Calculated properties

MgPb$_2$ZnTe$_4$ (R3m, rhombohedral); GGA-PBEsol; mean electron effective mass 0.45 m_e
Pb$_2$Cd$_6$Se$_4$TeS$_3$ (Fmm2, orthorhombic); GGA-PBEsol; mean electron effective mass 0.21 m_e
Rb$_4$Cl$_3$F (Cmmm, orthorhombic); r2SCAN+rVV10; mean electron effective mass 0.45 m_e
SrCaGe (P4/nmm); GGA-PBEsol; mean electron effective mass 0.33 m_e
Ba$_2$BiScO$_5$ (Cmc2$_1$, orthorhombic); r²SCAN; mean electron effective mass 1.00 m_e
AgMnInTe$_3$ (Cm, monoclinic); r2SCAN+rVV10; mean electron effective mass 0.24 m_e
Na$_7$BiO$_6$ (C2/m, monoclinic); r²SCAN; mean electron effective mass 0.42 m_e
C$_{10}$H$_{10}$O$_4$ (P-1, triclinic); r2SCAN+rVV10; mean electron effective mass 10.00 m_e
SrSnI$_4$ (C2/m, monoclinic); r2SCAN+rVV10; mean electron effective mass 0.46 m_e
Be$_4$Te$_3$O (P-43m, cubic); N12-SX; mean electron effective mass 0.40 m_e
Sc$_2$Bi$_2$Sb$_2$Se$_9$ (Cm, monoclinic); r2SCAN+D3(BJ) (remark: doubtful); mean electron effective mass 0.87 m_e
Ca2NbWN5 (calcium niobium tungsten nitride) (Cmc21); r²SCAN; mean electron effective mass 1.50 m_e